r²SCAN+U gives monoclinic CoMn4O8 (space group C2/m, No. 12) a Co atomic magnetic moment μ(Co) of 0.07 Bohr magnetons.
r²SCAN+U predicts that monoclinic SrAg2MnV2O8 (space group C2/c, No. 15) has a Mn atomic magnetic moment μ(Mn) of 4.16 Bohr magnetons and a V atomic magnetic moment μ(V) of 0.08 Bohr magnetons.
r2SCAN gives rhombohedral Tl3Mn3VS8 (space group R-3m, No. 166) a Mn atomic magnetic moment μ(Mn) of 3.68 Bohr magnetons and a V atomic magnetic moment μ(V) of 1.69 Bohr magnetons.
r2SCAN gives orthorhombic NaBaEuSi3O9 (space group P212121, No. 19) a Eu atomic magnetic moment μ(Eu) of 5.93 Bohr magnetons.